Calculated properties

Task: estimate the r²SCAN result for hexagonal Y$_3$Mn$_3$ZnGa$_2$ [P$\bar{6}$2m, #189].
Answer: maximum local magnetic moment 4.11 μB, μ_0M_s 0.00 T, magnitude of the spin polarisation of the Fermi-level density of states 0.0 % and E(lowest non-FM order) − E(FM) -148.8 meV per magnetic atom

Task: estimate the r²SCAN+U result for monoclinic Li$_2$FeGeO$_4$ [Cm, #8].
Answer: maximum local magnetic moment 3.40 μB, μ_0M_s 0.00 T and E(lowest non-FM order) − E(FM) -35 meV per magnetic atom